* Ce$_{2}$HS$_{2}$F (P$\bar{6}$m2): r²SCAN magnetic moment per atom 0.33 Bohr magnetons per atom
* Yb$_{2}$Cu$_{2}$In (P4/mbm): r²SCAN DOS at E$_{F}$ with SOC 1.86 per eV per atom
* Ti3Mn3GeSi2 (P-62m): r²SCAN bulk modulus 120 GPa
* Rb18Ti4O17 (P-1): HSE06 calculated minimum direct energy gap 2.04 eV
* YbCuBi (P6$_{3}$mc), conduction-band electrons: r2SCAN with spin–orbit coupling (remark: The undoped crystal's own electrons and holes change the coefficient by 10 μV/K or more up to 10²¹ per cm³ at 300 K, up to 10²¹ at 600 K and up to 10²¹ at 900 K, and the second set's often at heavier doping and lower temperature too. Those values hang on the overlap, and on giving electrons and holes the same relaxation time. r2SCAN can close a real gap. HSE06 gives these bands no gap) S at carrier concentration 1e+18 cm⁻³ and T = 300 K -55 μV K⁻¹, S at carrier concentration 1e+19 cm⁻³ and T = 300 K -55 μV K⁻¹, S at carrier concentration 1e+20 cm⁻³ and T = 300 K -53 μV K⁻¹, S at carrier concentration 1e+21 cm⁻³ and T = 300 K -39 μV K⁻¹
* Ag4Zn5Ga2 (C2/m): r²SCAN Ag-4d N(E$_{F}$) per eV per Ag atom 0.036, Zn-3d N(E$_{F}$) per eV per Zn atom 0.006, Ga-4s N(E$_{F}$) per eV per Ga atom 0.090, Ga-4p N(E$_{F}$) per eV per Ga atom 0.32
* Chevrel-phase Mo$_{3}$Te$_{4}$: r²SCAN average vibrational frequency of the molybdenum atoms 191 cm^-1, average vibrational frequency of the tellurium atoms 113 cm^-1
* VRh$_{8}$ (I4/mmm): PET-OMAD-S (machine-learned potential) (remark: without LO-TO splitting) highest Γ-point phonon frequency 255 cm^-1
* In$_{2}$PtAg (P4/mmm): SevenNet-l3i5 (machine-learned potential) (remark: doubtful: it relaxed to a cell whose proportions differ from the given one's by over 8%) volume per atom 19.2 Å³ per atom
* tetragonal LaVO$_{4}$ (I4$_{1}$/amd), vanadium self-interstitial: r2SCAN with HSE06 band edges zero-phonon line for electron capture in charge state +4 2.73 eV, Franck-Condon shift d$_{FC}$ for capture of an electron by a center of charge +4 0.22 eV, PL peak position for radiative electron capture by the +4 charge state 2.51 eV, emission FWHM at 300 K for electron capture in charge state +4 0.25 eV
* Li$_{2}$Ti$_{2}$RhIrGa$_{2}$ (P$\bar{4}$m2): r²SCAN DOS at E$_{F}$ with SOC 0.72 per eV per atom
* Hf$_{2}$Pd$_{3}$CuAl$_{2}$ (P3m1): r²SCAN electric field gradient V$_{zz}$ at Cu -1.47 ×10²¹ V/m², quadrupole asymmetry parameter for copper 0.00, Cu NQCC (absolute value) 7.82 MHz, highest-frequency Cu NQR line 3.91 MHz
* Mn$_{2}$CoPt$_{8}$ (C2/m): r²SCAN electric field gradient V$_{zz}$ at Mn -1.80 ×10²¹ V/m², quadrupole asymmetry parameter for manganese 0.15, Mn NQCC (absolute value) 14.4 MHz, highest-frequency Mn NQR line 4.30 MHz, electric field gradient V$_{zz}$ at Co 4.24 ×10²¹ V/m²
* C$_{6}$H$_{4}$F$_{8}$N$_{2}$O$_{6}$ (P$\bar{1}$), +1.6% biaxial strain in the (100) plane, other dimensions held: r2SCAN+rVV10 (remark: doubtful) m$_{h}$* (harmonic average over directions) 5.949 m_e
* Hf$_{2}$ZrIn (I4/mmm): r²SCAN 5p orbital population per In atom (occupied states) 2.5, indium 5p band centre (filled states only, Fermi level at zero) -2.51 eV
* La2NiCu2 (C2/m): r²SCAN bandwidth of hyperbolic dispersion 0.00 eV, average interband contribution to Im(ε) in the 800–2500 nm range 45